Formula  Symmetry  Theory  Remark  Total magnetic moment [μB per formula unit]
ScMnGe  P4/nmm  PBEsol  other calculations of this phase find no net moment  2.14
La4Zr3O12  P-1, no. 2  PBE  -  0.00
Rb3TlRe4Te10  R3, no. 146  r2SCAN+rVV10  -  0.00
EuCu2O4  I41/a, no. 88  r²SCAN  -  7.0
MnAu2Ga  Fm-3m  PBEsol  another spin order may be lower  3.92
CsNaV2O6  C2/c, no. 15  r²SCAN  -  0.00
Hf3Zr2Ir13Pd2  P4/mmm  r²SCAN  -  0.00
Nb4Fe5Ge3  Amm2, no. 38  r²SCAN  the magnetic order is undecided  2.31
SbBSeS3  P21/c  r2SCAN+rVV10  -  0.00
MoPt2Co  P4/mmm  HSE12s  -  2.53
Bi2ScAlO6  R3, no. 146  r²SCAN  -  0.00
MgAlPS  Pca21, no. 29  r²SCAN  -  0.00
Er2MgSi2  P4/mbm, no. 127  r²SCAN  4f moments left out  0.00
TiCo  Pm-3m  PBEsol  not the ground state  0.75
Ba2AlSi3  Imm2  optB86b-vdW  -  0.00
MgCrRh2  P4/mmm, no. 123  WC  other calculations of this phase find no net moment  2.24
NiIn31Te16S32  Cm  r2SCAN+rVV10  the magnetic order is undecided  3.00
Ni3BeB2  Fmm2, no. 42  r²SCAN  -  0.00
Zr3O  R-3c  r²SCAN  -  0.00
Be2SbO3F  R3, no. 146  r2SCAN+rVV10  -  0.00
Sr2MnO2Cl2  I4/mmm, no. 139  optB86b-vdW  other calculations of this phase find no net moment  4.59
ZnIn2Ga2O7  P63/mmc, no. 194  r²SCAN  -  0.00
Sr4Ag2Mn3O8Se2  I4/mmm  r²SCAN  -  11.00
PuGaSb2  C2221, no. 20  r²SCAN  -  0.00